With r²SCAN, we obtain for orthorhombic KBe₂B₃O₇ (space group Pmn2₁) an electron DOS effective mass of 0.66 m0, an effective density of states for electrons at room temperature of 1.3e+19 per cm³, a splitting between the lowest and second-lowest conduction bands of 0.10 eV, a hole effective mass mh* of 29 m0, a hole DOS effective mass of 25 m0 and an effective density of states for holes at room temperature of 3.1e+21 per cm³.

With r²SCAN, we obtain for monoclinic Y₅O₁₀Se₂Br₃ (space group C2/m) an electron DOS effective mass of 3.3 m0, an effective density of states for electrons at room temperature of 1.5e+20 per cm³, a splitting between the lowest and second-lowest conduction bands of 0.21 eV, a hole effective mass mh* of 7.2 m0, a hole DOS effective mass of 9.9 m0 and an effective density of states for holes at room temperature of 7.8e+20 per cm³.

Calculations on orthorhombic LaScO3 (space group Pnma) with r²SCAN yield an electron DOS effective mass of 1.4 m0, an effective density of states for electrons at room temperature of 4.3e+19 per cm³, a splitting between the lowest and second-lowest conduction bands of 0.25 eV, a hole effective mass mh* of 2.5 m0, a hole DOS effective mass of 4.5 m0 and an effective density of states for holes at room temperature of 2.4e+20 per cm³.

Calculations on triclinic C₁₀H₁₂F₆NO₂P (space group P1̄) with r2SCAN+rVV10 yield an electron DOS effective mass of 4.3 m0, an effective density of states for electrons at room temperature of 2.2e+20 per cm³, a splitting between the lowest and second-lowest conduction bands of 0.06 eV, a hole effective mass mh* of 12 m0, a hole DOS effective mass of 9.3 m0 and an effective density of states for holes at room temperature of 7.1e+20 per cm³.